Simulation summary

Q: What does r2SCAN+SOC give for holes in La2AuP2O (C2/m) (remark: The undoped crystal's own electrons and holes change the coefficient by 10 μV/K or more up to 10¹⁹ per cm³ at 300 K, up to 10²⁰ at 600 K and up to 10²⁰ at 900 K, and the second set's often at heavier doping and lower temperature too. Those values, of which some even have their sign reversed, hang on the gap, and on giving electrons and holes the same relaxation time. r2SCAN usually makes a gap too narrow. HSE06 gives these bands a gap of 0.18 eV)?
A: The maximum PF/τ at room temperature is 5.8 ×10¹⁰ W/(m K² s), the maximum PF/τ at 600 K is 11 ×10¹⁰ W/(m K² s) and the maximum PF/τ at 900 K is 13 ×10¹⁰ W/(m K² s).